PtPdSi (space group F-43m) by DFT-PBE → unit cell volume 189.2 Å³, number of atoms in the cell 12, volume per atom 15.77 Å³
Nb6V3O11 (space group Cm) by r2SCAN+U → unit cell volume 464.0 Å³, number of atoms in the cell 40
AsSBr (space group P21/m) by PET-OMAD-S+D3(BJ) (machine-learned potential) → unit cell volume (Z = 2) 138.1 Å³, volume per atom 23.02 Å³
CaSi5P5F2 (space group R3m) by r2SCAN+rVV10 → unit cell volume (hexagonal axes) 1488 Å³, number of formula units Z 6
Nb8Pt (space group Fmmm) by DFT-r2SCAN → unit cell volume 632.7 Å³, number of atoms in the cell 36, volume per atom 17.57 Å³
Li3Zn (space group P63/mmc) by DFT-HSE06 → unit cell volume (Z = 2) 136.2 Å³
TaNb2Mo3 (space group P4/mmm) by DFT-HSE06 → unit cell volume 98.72 Å³, number of atoms in the cell 6
Mg4InPTe4 (space group Imm2) by DFT-HSE06 → unit cell volume (Z = 2) 637.6 Å³
Hf6GaN (space group R-3) by DFT-r2SCAN → unit cell volume (hexagonal axes, Z = 3) 452.5 Å³
Pt2BeAg (space group Fm-3m) by DFT-PBEsol → unit cell volume 222.9 Å³, number of formula units Z 4, volume per atom 13.93 Å³
AlTaWO7 (space group P21) by r2SCAN+rVV10 → unit cell volume 869.6 Å³, number of atoms in the cell 80
ZrCo2 (space group Fd-3m) by DFT-PBEsol → unit cell volume 314.9 Å³, number of formula units Z 8
Cu2In2Te3S (space group C2) by PET-OMAD-S (machine-learned potential) → unit cell volume 435.4 Å³, number of formula units Z 2
Ag2ZnSnS4 (space group P2) by PET-OMat-S (machine-learned potential) → unit cell volume (Z = 2) 383.3 Å³
Al2Mo3O12 (space group P21/c) by r2SCAN+D3 (remark: D3 may have made this false) → unit cell volume (136 atoms) 1977 Å³
Fe2W3O8 (space group Cc) by r2SCAN+U → unit cell volume (52 atoms) 593.3 Å³
BaSrAu2Sn (space group C2) by BEEF-vdW → unit cell volume (Z = 2) 306.8 Å³, volume per atom 30.68 Å³
InGa3P2As2 (space group P3m1) by PET-OMAD-S (machine-learned potential) → unit cell volume (8 atoms) 181.8 Å³, volume per atom 22.72 Å³
ZrTiAg8 (space group C2/m) by MS-B86bl → unit cell volume 349.7 Å³, number of formula units Z 2
C15 ZrMo2 by DFT-PBEsol → unit cell volume 427.9 Å³, number of formula units Z 8
TiMo3S7Se (space group P3m1) by PBE+D3(BJ) → unit cell volume 213.1 Å³, number of atoms in the cell 12
ScYAl2O6 (space group Imm2) by MACE-MPA-0+D3(BJ) (machine-learned potential) → unit cell volume (20 atoms) 197.3 Å³
BaPt3Ge (space group P4/nmm) by DFT-r2SCAN → unit cell volume (Z = 2) 204.1 Å³
NbTe (space group P63/mmc) by PET-MAD-S 1.6 (machine-learned potential) → unit cell volume (4 atoms) 86.28 Å³
CsGeI3 (space group R3m) by optB86b-vdW → unit cell volume (hexagonal axes) 628.0 Å³, number of formula units Z 3
Mo2Fe (space group Fmmm) by PET-OMat-S (machine-learned potential) → unit cell volume 172.5 Å³, number of atoms in the cell 12, volume per atom 14.37 Å³
Hf2ZrWN4 (space group Pmm2) by TM → unit cell volume 89.36 Å³, number of atoms in the cell 8
CaAu2Si2 (space group I4/mmm) by DFT-r2SCAN → unit cell volume (10 atoms) 188.5 Å³
Mg6Pt5Ag (space group P2/m) by DFT-PBEsol → unit cell volume 187.8 Å³, number of atoms in the cell 12, volume per atom 15.65 Å³
NbRh3B (space group Pm-3m) by vdW-DF2 → unit cell volume 74.29 Å³, number of formula units Z 1, volume per atom 14.86 Å³
La2Ni2ON3 (space group Fmmm) by DFT-r2SCAN → unit cell volume (32 atoms) 417.7 Å³
TlRuF5 (space group C2/c) by DFT-r2SCAN → unit cell volume 456.1 Å³, number of atoms in the cell 28